AlNi6Fe5 (space group Immm)
functional: EAM (force field)
cell volume V: 279.8 Å³
number of formula units Z: 2

Ni4YB4 (space group P42/n)
functional: r2SCAN
cell volume V: 186.7 Å³
number of atoms in the cell: 18

NaGe3P3 (space group Pmc21)
functional: r2SCAN
cell volume V: 318.8 Å³
number of atoms in the cell: 14

pyroxene-type GaBiO3
functional: r2SCAN+rVV10
cell volume V (Z = 4): 274.6 Å³
volume per atom: 13.73 Å³

BaTeSe (space group Fmmm)
functional: vdW-DF
cell volume V: 928.1 Å³
number of formula units Z: 8

κ-Co3AlC
functional: MACE-MPA-0 (machine-learned potential)
cell volume V (5 atoms): 51.43 Å³

Ga3Zn3Cd2 (space group R32)
functional: PBEsol
cell volume V (hexagonal axes): 421.0 Å³
number of atoms in the cell: 24
volume per atom: 17.54 Å³

10H-SiC (space group P3m1)
functional: r2SCAN+D4
cell volume V (Z = 10): 205.1 Å³

trigonal Te (space group P3121)
functional: SevenNet-0 (machine-learned potential)
remark: doubtful: it relaxed to a cell whose proportions differ from the given one's by over 8%
cell volume V: 99.16 Å³
number of atoms in the cell: 3

Zr4HgC2Bi (space group P-6m2)
functional: LDA
cell volume V: 139.4 Å³
number of formula units Z: 1

ZrRuCoAl (space group F-43m)
functional: HSE06
cell volume V: 230.2 Å³
number of formula units Z: 4

Ga2Tl2SSe3 (space group P3m1)
functional: PET-OMat-S+D3(BJ) (machine-learned potential)
cell volume V: 213.7 Å³
number of formula units Z: 1
volume per atom: 26.71 Å³